Computed values

DFT-PBEsol predicts that BeZn3SSe3 (No. 156) has a conventional cell volume (8 atoms) of 161.5 Å³.
MACE-MPA-0 (machine-learned potential) gives SrNdZnTaO6 (No. 216) (remark: not the ground state) a conventional cell volume of 521.7 Å³ and a number of atoms in the cell of 40.
DFT (r2SCAN) gives cobalt(II) telluride (CoTe) (No. 216) a conventional cell volume (8 atoms) of 209.8 Å³.
r2SCAN+rVV10 predicts that BaCdCu2O4 (barium cadmium copper oxide) (No. 65) has a conventional cell volume of 249.1 Å³, a number of atoms in the cell of 16 and a volume per atom of 15.57 Å³.
DFT (r2SCAN) predicts that HgVF6 (mercury vanadium fluoride) (No. 148) has a conventional cell volume (hexagonal axes, Z = 3) of 329.3 Å³ and a volume per atom of 13.72 Å³.
vdW-DF2 gives HfSbS4 (No. 12) a conventional cell volume (Z = 2) of 308.6 Å³.
MACE-MPA-0 (machine-learned potential) predicts that KBiHf2O6 (R3) has a conventional cell volume (hexagonal axes, 30 atoms) of 431.6 Å³.
DFT-PBEsol gives Cd3SnAs2Te2 (No. 26) a conventional cell volume (Z = 2) of 494.1 Å³.